- Ba2PdPt3Al4 [P-4m2]: DFT (r2SCAN) shortest Pd–Al distance 2.54 angstrom, shortest Pt–Al distance 2.54 angstrom, shortest Ba–Pd distance 3.40 angstrom
- CuAlCl₄ (cuprous aluminum tetrachloride) [P-42c]: r2SCAN shifted to the HSE06 gap refractive index perpendicular to the c axis at 589 nm 1.73, index of refraction for c-polarized light (589 nm) 1.74
- Rb5Pa3Te8 [R-3m]: r2SCAN+rVV10 energy above the hull (EAH) 40 meV/atom, cohesive energy 3.99 eV atom⁻¹, mass density 5.55 g/cm³, formation energy with SOC -1.185 eV atom⁻¹
- intermetallic Mg₃La₃Pt₂Li [P-62m]: SCAN (remark: doubtful: it includes the strain energy of another functional's geometry) formation energy -0.73 eV atom⁻¹
- KCuZrTeSe₂ [Cmcm]: r2SCAN+rVV10 Cu NQCC (absolute value) 3.82 MHz, highest Cu NQR frequency 1.97 MHz, Vzz at the Zr nucleus 3.48 ×10²¹ V/m², ηQ(Zr) 0.12, Zr NQCC (absolute value) 14.8 MHz, highest Zr NQR frequency 4.43 MHz
- intermetallic Co₃Pt [C2/m]: DFT (r2SCAN) interband ε2 at 3 eV 15, interband ε2 at 5 eV 5.9
- titanium tin oxide (TiSn₉O₂₀) [C2/m], Pm_Sn center, atomic position 4i: 0.2, 0, 0.2: r2SCAN with HSE06 band edges (remark: further charges may be stable; 4f levels left out) transition level ε(0/1−) measured from the VBM 0.84 eV, transition level ε(0/1−) measured down from the CBM 2.43 eV
- lanthanum indium germanide (La₃In₄Ge) [I4/mcm]: DFT (r2SCAN) TCR at room temperature 0.34 % per K, electrical resistivity at 77 K 34 micro-ohm cm, 8 nm wire resistivity at room temperature along the best of three axes 200 micro-ohm cm, current-weighted MFP at room temperature 2.3 nm, Drude scattering time τ at room temperature 6.2 fs, electron thermal conductivity ke at room temperature (WF law) 4.5 W/m-K
- Sr₂Ag₂MgO₂Se₂ [I4/mmm]: DFT (r2SCAN) lowest optical-branch frequency at the BZ center (negative for an imaginary mode) 45.27 cm^-1, direction-averaged optical dielectric constant 5.863, n∞ (orientational average) 2.421
- intermetallic ScRh₄Ga₃ [R-3m]: hybrid DFT (HSE06) average DOS within approximately ±0.2 eV of the Fermi level 0.197 states/eV per atom, polycrystalline shear modulus in the Voigt-Reuss-Hill approximation 89.19 GPa, E_VRH 232.4 GPa, elastic constant C11 312.0 GPa, elastic constant C12 142.1 GPa, elastic constant C13 131.3 GPa
- HfO2 [Pca21], Mg on Hf's site next to Sc on Hf's site: DFT (r2SCAN) transition level ε(0/1−) measured from the VBM 0.20 eV, transition level ε(1−/3−) measured from the VBM 0.81 eV
- scandium palladium silicide (ScPdSi) [Pnma]: DFT (r2SCAN) phonon energy at 50% accumulation of the 77 K electrical resistivity 12 meV
- lead mercury sulfide (Pb₃HgS₄) [P1]: SCAN (remark: doubtful) direction-averaged hole mass mh (harmonic mean) 0.229 mₑ
- Li₂EuSiO₄ [I-42m]: DFT (r2SCAN) depth of the opposite-spin VBM below the overall VBM 4.73 eV, opposite-spin conduction band edge above the CBM 0.19 eV
- AsGa₂Al₂N₅ [R3m], cell parameters taken from InGa₂Al₂N₅: TPSS calculated E_gap 0.00 eV
- strontium gallium silicide (Sr₃Ga₄Si₂) [C2/m]: DFT (r2SCAN) ρλ product along the least favorable axis 41.0 ×10⁻¹⁶ Ω m²
- NaAcP₂S₆ [P-1]: DFT (r2SCAN) shortest P–S distance 2.01 angstrom, shortest Na–S distance 2.85 angstrom, shortest Ac–S distance 3.03 angstrom
- La2YSn7 [Cmmm]: DFT (r2SCAN) single-crystal elastic constant C44 26.6 GPa, single-crystal elastic constant C55 52.6 GPa, single-crystal elastic constant C66 32.0 GPa
- Ti2MoGa [P4/mmm]: PET-OMAD-S (machine-learned potential) cell volume per atom 15.3 Å^3/atom
- Yb3Ir3Ga8 [Immm]: DFT (r2SCAN) single-crystal elastic constant C11 182 GPa, single-crystal elastic constant C12 56.7 GPa, single-crystal elastic constant C13 61.6 GPa, single-crystal elastic constant C22 146 GPa, single-crystal elastic constant C23 66.5 GPa, single-crystal elastic constant C33 183 GPa
- mackinawite (iron(II) sulfide): DFT (r2SCAN) mass density 3.74 g/cm³, cohesive energy 4.36 eV atom⁻¹ [lab value: density = 4.3 g/cm³ (mackinawite, natural mineral, minor Ni, calculated from X-ray cell); FeS (phase not stated): cohesive energy = 792 kJ/mol, or 4.1 eV per atom (heats of formation)]
- intermetallic La₅RuAg [C2/c]: DFT (r2SCAN) average net Bader charge per La atom 0.71 e, average net Bader charge per Ru atom -1.95 e, average net Bader charge per Ag atom -1.58 e
- scandium silver sulfide (ScAgS₂) [C2]: PET-OMAD-S (machine-learned potential) bulk modulus B 75 GPa
- Mn2Fe4Ga2C [P4/mmm]: N12 average DOS within approximately ±0.4 eV of the Fermi level 0.802 states/eV per atom, spin polarisation near the Fermi level -41.28 %, maximum atom-resolved spin moment 2.197 Bohr magnetons
- rubidium silver fluoride (RbAgF₃) [I4/mcm]: DFT (r2SCAN) DOS(EF) 0.22 per eV per atom
- Li3NbO4 [I-43m], O vacancy, site 24g at 0.12 0.12 0.64: DD-RSH-CAM (remark: further charges may be stable) ZPL energy for hole capture by the +1 charge state 4.52 eV, relaxation energy E_rel (hole capture, initial charge +1) 1.35 eV, average phonon energy for hole capture in charge state +1 71 meV, Huang–Rhys factor S (lower bound, hole capture, q = +1) 18.9, crossing-point barrier for nonradiative multiphonon hole capture by the center in charge state +1 1.86 eV, free-to-bound emission peak (radiative hole capture, initial q = +1) 3.17 eV
- lithium magnesium gallium bromide (LiMgGa₂Br₅) [Cmc2₁]: r2SCAN+rVV10 formation energy -1.15 eV atom⁻¹
- Yb2FeH6 [Fm-3m]: HSE06+BSE EB of the lowest-lying direct exciton 1.573 eV
- CaCrF4 [I4/mcm]: r2SCAN + spin-orbit coupling local orbital moment on Cr for spin quantisation along the a axis -0.022 Bohr magnetons
- Ba₃(BO₃)As [P6₃/mmc]: DFT (r2SCAN) position of the strongest Raman peak 128 cm^-1, strongest Raman peak area as % of total spectral area 79, Raman efficiency dS/dΩ of the most intense line 360 ×10⁻⁹ per cm per sr, total Raman scattering efficiency 450 ×10⁻⁹ per cm per sr, Tr(ε∞)/3 4.82
- Hf₃NbCN₂ [Imm2]: SOGGA11 formation energy -1.30 eV atom⁻¹
- Pb5MgSe3S3 [P4/mmm]: DFT-PBEsol polycrystalline shear modulus in the Voigt-Reuss-Hill approximation 28.49 GPa, E_VRH 72.87 GPa, elastic constant C11 97.03 GPa, elastic constant C12 56.62 GPa, elastic constant C13 14.76 GPa